First-principles data

With r2SCAN+U, we obtain for orthorhombic CoNdO3 (Pnma) a conventional cell volume of 215.6 Å³ and a number of atoms in the cell of 20.

With r2SCANh, we obtain for ordered Si0.5Sn0.5 (P3m1) a conventional cell volume of 270.0 Å³ and a number of atoms in the cell of 10.

With HSE06, we obtain for Hg3MgS4 (R3m) a conventional cell volume (hexagonal axes) of 604.3 Å³, a number of formula units Z of 3 and a volume per atom of 25.18 Å³.

Calculations on BaMg2Sb2 (P-3m1) with PBE yield a conventional cell volume of 165.3 Å³ and a number of atoms in the cell of 5.

Calculations on YPtAs (P63/mmc) with r2SCAN+D4 yield a conventional cell volume of 239.8 Å³ and a number of atoms in the cell of 12.

With r2SCAN, we obtain for Na4Cu3MnO12 (P1) a conventional cell volume of 289.8 Å³ and a number of atoms in the cell of 20.

With OFR2, we obtain for CrV (Fd-3m) a conventional cell volume of 192.3 Å³ and a number of formula units Z of 8.

With r2SCAN, we obtain for Sn2P3O10 (P21/m) a conventional cell volume of 428.4 Å³ and a number of atoms in the cell of 30.

With HSE06, we obtain for W8Al15PtO48 (C2) a conventional cell volume of 1348 Å³ and a number of atoms in the cell of 144.

Calculations on BaClF5 (P21/m) with r2SCAN yield a conventional cell volume of 216.2 Å³ and a number of formula units Z of 2.

With r2SCAN, we obtain for RhPSe (P213) a conventional cell volume of 197.8 Å³ and a number of atoms in the cell of 12.

With r2SCAN, we obtain for Cu2LaP2 (I4/mmm) a conventional cell volume of 170.7 Å³ and a number of atoms in the cell of 10.